Simulation summary

According to PET-OMAD-S (machine-learned potential), RbInI4O12 (No. 5) has a conventional cell volume (36 atoms) of 608.4 Å³. According to DFT (PBEsol), Ge2STe (No. 160) has a conventional cell volume (hexagonal axes) of 270.8 Å³ and a number of formula units Z of 3. At the r2SCAN meta-GGA level, brezinaite (Cr3S4) (C2/m) shows a conventional cell volume of 234.1 Å³ and a number of atoms in the cell of 14. At the rev-vdW-DF2 level, 1T-NbS2 (P-3m1) shows a conventional cell volume of 57.03 Å³ and a number of formula units Z of 1.